Compound  Space group  Functional  Result
La6Sb3AsP2  C2/m  r2SCAN+rVV10  Fermi-level DOS projected onto P 3p orbitals (per eV per P atom) 0.034
YIr2Al9  I41/amd  r²SCAN  Fermi-level DOS projected onto Y 4d orbitals (per eV per Y atom) 0.66; Fermi-level DOS projected onto Ir 5d orbitals (per eV per Ir atom) 0.27; Fermi-level DOS projected onto Al 3p orbitals (per eV per Al atom) 0.21
NiIrCl6  P-31c  r2SCAN+U+rVV10  Fermi-level DOS projected onto Ni 3d orbitals (per eV per Ni atom) 0.067; Fermi-level DOS projected onto Ir 5d orbitals (per eV per Ir atom) 2.55; Fermi-level DOS projected onto Cl 3p orbitals (per eV per Cl atom) 0.40
Sc4GeAs2S  P2/m  r²SCAN  Fermi-level DOS projected onto Sc 3d orbitals (per eV per Sc atom) 0.18; Fermi-level DOS projected onto Ge 4s orbitals (per eV per Ge atom) 0.001; Fermi-level DOS projected onto Ge 4p orbitals (per eV per Ge atom) 0.23; Fermi-level DOS projected onto As 4s orbitals (per eV per As atom) 0.001; Fermi-level DOS projected onto As 4p orbitals (per eV per As atom) 0.077; Fermi-level DOS projected onto S 3p orbitals (per eV per S atom) 0.025
TmCuGe  P63/mmc  r²SCAN  Fermi-level DOS projected onto Tm 5d orbitals (per eV per Tm atom) 0.48; Fermi-level DOS projected onto Cu 3d orbitals (per eV per Cu atom) 0.072; Fermi-level DOS projected onto Ge 4s orbitals (per eV per Ge atom) 0.006; Fermi-level DOS projected onto Ge 4p orbitals (per eV per Ge atom) 0.13
LaRhGe2  Cmcm  r²SCAN  Fermi-level DOS projected onto La 5d orbitals (per eV per La atom) 0.53; Fermi-level DOS projected onto La 4f orbitals (per eV per La atom) 0.080; Fermi-level DOS projected onto Rh 4d orbitals (per eV per Rh atom) 0.42; Fermi-level DOS projected onto Ge 4s orbitals (per eV per Ge atom) 0.033; Fermi-level DOS projected onto Ge 4p orbitals (per eV per Ge atom) 0.29
Ba6Pt3Ag  P21/m  r²SCAN  Fermi-level DOS projected onto Ba 5d orbitals (per eV per Ba atom) 0.67; Fermi-level DOS projected onto Pt 5d orbitals (per eV per Pt atom) 0.055; Fermi-level DOS projected onto Ag 4d orbitals (per eV per Ag atom) 0.019
NaMnI4  C2/m  r2SCAN+U+rVV10  Fermi-level DOS projected onto Mn 3d orbitals (per eV per Mn atom) 0.19; Fermi-level DOS projected onto I 5p orbitals (per eV per I atom) 0.56
RuIr3Ga4  I4/mmm  r²SCAN  Fermi-level DOS projected onto Ru 4d orbitals (per eV per Ru atom) 0.26; Fermi-level DOS projected onto Ir 5d orbitals (per eV per Ir atom) 0.20; Fermi-level DOS projected onto Ga 4s orbitals (per eV per Ga atom) 0.037; Fermi-level DOS projected onto Ga 4p orbitals (per eV per Ga atom) 0.064
SrAgAu  Pnma  r²SCAN  Fermi-level DOS projected onto Sr 4d orbitals (per eV per Sr atom) 0.35; Fermi-level DOS projected onto Ag 4d orbitals (per eV per Ag atom) 0.025; Fermi-level DOS projected onto Au 5d orbitals (per eV per Au atom) 0.037
Ba3CaPt2O9  P-3m1  r²SCAN  Fermi-level DOS projected onto Ba 5d orbitals (per eV per Ba atom) 0.11; Fermi-level DOS projected onto Ca 3d orbitals (per eV per Ca atom) 0.029; Fermi-level DOS projected onto Pt 5d orbitals (per eV per Pt atom) 1.39; Fermi-level DOS projected onto O 2p orbitals (per eV per O atom) 0.46
UPt  Cmcm  r²SCAN  Fermi-level DOS projected onto U 6d orbitals (per eV per U atom) 0.53; Fermi-level DOS projected onto U 5f orbitals (per eV per U atom) 1.43; Fermi-level DOS projected onto Pt 5d orbitals (per eV per Pt atom) 0.18
YMg6Ti  P4/mmm  r²SCAN  Fermi-level DOS projected onto Y 4d orbitals (per eV per Y atom) 0.56; Fermi-level DOS projected onto Ti 3d orbitals (per eV per Ti atom) 0.50
NiAu2Sb6  P-31m  r2SCAN+rVV10  Fermi-level DOS projected onto Ni 3d orbitals (per eV per Ni atom) 0.45; Fermi-level DOS projected onto Au 5d orbitals (per eV per Au atom) 0.13; Fermi-level DOS projected onto Sb 5s orbitals (per eV per Sb atom) 0.057; Fermi-level DOS projected onto Sb 5p orbitals (per eV per Sb atom) 0.35
Sc5Ni2Ga5  C2/m  r²SCAN  Fermi-level DOS projected onto Sc 3d orbitals (per eV per Sc atom) 0.81; Fermi-level DOS projected onto Ni 3d orbitals (per eV per Ni atom) 0.75; Fermi-level DOS projected onto Ga 4s orbitals (per eV per Ga atom) 0.024; Fermi-level DOS projected onto Ga 4p orbitals (per eV per Ga atom) 0.49
ZnInSnSe4  Imma  r2SCAN+rVV10  Fermi-level DOS projected onto Zn 3d orbitals (per eV per Zn atom) 0.006; Fermi-level DOS projected onto In 5s orbitals (per eV per In atom) 0.065; Fermi-level DOS projected onto In 5p orbitals (per eV per In atom) 0.011; Fermi-level DOS projected onto Sn 5s orbitals (per eV per Sn atom) 0.56; Fermi-level DOS projected onto Sn 5p orbitals (per eV per Sn atom) 0.024; Fermi-level DOS projected onto Se 4p orbitals (per eV per Se atom) 0.28
La2Rh4Sb3Te  P-4m2  r²SCAN  Fermi-level DOS projected onto La 5d orbitals (per eV per La atom) 0.66; Fermi-level DOS projected onto La 4f orbitals (per eV per La atom) 0.13; Fermi-level DOS projected onto Rh 4d orbitals (per eV per Rh atom) 0.70; Fermi-level DOS projected onto Sb 5s orbitals (per eV per Sb atom) 0.059; Fermi-level DOS projected onto Sb 5p orbitals (per eV per Sb atom) 0.42; Fermi-level DOS projected onto Te 5s orbitals (per eV per Te atom) 0.12
Hf2Pd  Fd-3m  r²SCAN  Fermi-level DOS projected onto Hf 5d orbitals (per eV per Hf atom) 1.21; Fermi-level DOS projected onto Pd 4d orbitals (per eV per Pd atom) 0.27
Pd8As2P  C2/m  r²SCAN  Fermi-level DOS projected onto Pd 4d orbitals (per eV per Pd atom) 0.21; Fermi-level DOS projected onto As 4s orbitals (per eV per As atom) 0.055; Fermi-level DOS projected onto As 4p orbitals (per eV per As atom) 0.32; Fermi-level DOS projected onto P 3p orbitals (per eV per P atom) 0.27
Mg2CoIr5B2  P4/mbm  r²SCAN  Fermi-level DOS projected onto Co 3d orbitals (per eV per Co atom) 0.61; Fermi-level DOS projected onto Ir 5d orbitals (per eV per Ir atom) 0.38; Fermi-level DOS projected onto B 2p orbitals (per eV per B atom) 0.18
Ca2ZrPt4Ge3  P-4m2  r²SCAN  Fermi-level DOS projected onto Ca 3d orbitals (per eV per Ca atom) 0.28; Fermi-level DOS projected onto Zr 4d orbitals (per eV per Zr atom) 0.77; Fermi-level DOS projected onto Pt 5d orbitals (per eV per Pt atom) 0.43; Fermi-level DOS projected onto Ge 4s orbitals (per eV per Ge atom) 0.045; Fermi-level DOS projected onto Ge 4p orbitals (per eV per Ge atom) 0.43
V8Ga4CN3  P-3m1  r²SCAN  Fermi-level DOS projected onto V 3d orbitals (per eV per V atom) 1.22; Fermi-level DOS projected onto Ga 4s orbitals (per eV per Ga atom) 0.024; Fermi-level DOS projected onto Ga 4p orbitals (per eV per Ga atom) 0.11; Fermi-level DOS projected onto C 2p orbitals (per eV per C atom) 0.042; Fermi-level DOS projected onto N 2p orbitals (per eV per N atom) 0.097
ScPd7  Fm-3m  r²SCAN  Fermi-level DOS projected onto Sc 3d orbitals (per eV per Sc atom) 0.11; Fermi-level DOS projected onto Pd 4d orbitals (per eV per Pd atom) 0.92
BaCuAl6  P4/mmm  r²SCAN  Fermi-level DOS projected onto Ba 5d orbitals (per eV per Ba atom) 0.34; Fermi-level DOS projected onto Cu 3d orbitals (per eV per Cu atom) 0.091; Fermi-level DOS projected onto Al 3p orbitals (per eV per Al atom) 0.23
Zr2Cu3Zn9  Cmcm  r²SCAN  Fermi-level DOS projected onto Zr 4d orbitals (per eV per Zr atom) 1.54; Fermi-level DOS projected onto Cu 3d orbitals (per eV per Cu atom) 0.091; Fermi-level DOS projected onto Zn 3d orbitals (per eV per Zn atom) 0.014
Sc3Hf3FeAs2  P-62m  r²SCAN  Fermi-level DOS projected onto Sc 3d orbitals (per eV per Sc atom) 0.67; Fermi-level DOS projected onto Hf 5d orbitals (per eV per Hf atom) 0.78; Fermi-level DOS projected onto Fe 3d orbitals (per eV per Fe atom) 0.37; Fermi-level DOS projected onto As 4s orbitals (per eV per As atom) 0.003; Fermi-level DOS projected onto As 4p orbitals (per eV per As atom) 0.075
Cr3Ni12In  P4/mmm  r²SCAN  Fermi-level DOS projected onto Cr 3d orbitals (per eV per Cr atom) 1.14; Fermi-level DOS projected onto Ni 3d orbitals (per eV per Ni atom) 0.93; Fermi-level DOS projected onto In 5s orbitals (per eV per In atom) 0.039; Fermi-level DOS projected onto In 5p orbitals (per eV per In atom) 0.16
LaPd7  Fm-3m  r²SCAN  Fermi-level DOS projected onto La 5d orbitals (per eV per La atom) 0.12; Fermi-level DOS projected onto La 4f orbitals (per eV per La atom) 0.014; Fermi-level DOS projected onto Pd 4d orbitals (per eV per Pd atom) 0.93
Ti3Cu4Ga2  C2/m  r²SCAN  Fermi-level DOS projected onto Ti 3d orbitals (per eV per Ti atom) 0.85; Fermi-level DOS projected onto Cu 3d orbitals (per eV per Cu atom) 0.13; Fermi-level DOS projected onto Ga 4s orbitals (per eV per Ga atom) 0.027; Fermi-level DOS projected onto Ga 4p orbitals (per eV per Ga atom) 0.36
BaIr2GaP  I4mm  r²SCAN  Fermi-level DOS projected onto Ba 5d orbitals (per eV per Ba atom) 0.13; Fermi-level DOS projected onto Ir 5d orbitals (per eV per Ir atom) 0.18; Fermi-level DOS projected onto Ga 4s orbitals (per eV per Ga atom) 0.053; Fermi-level DOS projected onto Ga 4p orbitals (per eV per Ga atom) 0.16; Fermi-level DOS projected onto P 3p orbitals (per eV per P atom) 0.16
Ti2PdGe2  C2/m  r²SCAN  Fermi-level DOS projected onto Ti 3d orbitals (per eV per Ti atom) 1.07; Fermi-level DOS projected onto Pd 4d orbitals (per eV per Pd atom) 0.18; Fermi-level DOS projected onto Ge 4s orbitals (per eV per Ge atom) 0.007; Fermi-level DOS projected onto Ge 4p orbitals (per eV per Ge atom) 0.11
NbBe12  I4/mmm  r²SCAN  Fermi-level DOS projected onto Nb 4d orbitals (per eV per Nb atom) 0.92